Computed values

| compound | space group | theory | result |
|---|---|---|---|
| Ni2Ag6In | Immm | r2SCAN meta-GGA | cell volume (Z = 2) 289.5 Å³ |
| rhombohedral neodymium oxide fluoride | - | DFT (PBE) | cell volume (hexagonal axes) 275.2 Å³; number of atoms in the cell 18; volume per atom 15.29 Å³ |
| TiW | Cmmm | DFT (PBE) | volume of the conventional unit cell 64.67 Å³; number of atoms in the cell 4 |
| Co4Zn | P4_12_12 | r2SCAN meta-GGA | unit cell volume 228.4 Å³; number of formula units Z 4; volume per atom 11.42 Å³ |
| Be4FePb | F-43m | BEEF-vdW | unit cell volume (24 atoms) 262.2 Å³ |
| AsGa2N | P3m1 | MACE-MPA-0 (machine-learned potential) | unit cell volume 138.5 Å³; number of formula units Z 2 |
| Fe3Pd15Th2 | P4/mmm | r2SCAN meta-GGA | cell volume V 320.6 Å³; number of atoms in the cell 20 |
| Ag2AuIn4 | C2/m | DFT (PBEsol) | cell volume (Z = 2) 314.3 Å³ |
| zinc-blende GaAs | F-43m | DFT (PBEsol) | unit cell volume (Z = 4) 181.6 Å³ |
| Al2Hf3Zn | P4/mmm | PET-MAD-S 1.6 (machine-learned potential) | conventional cell volume (6 atoms) 108.8 Å³ |
| α-zirconium monosilicide | - | DFT (PBE) | unit cell volume 142.1 Å³; number of atoms in the cell 8 |
| Hg5S3SeTe | R3m | r2SCAN meta-GGA | unit cell volume (hexagonal axes, 30 atoms) 854.9 Å³ |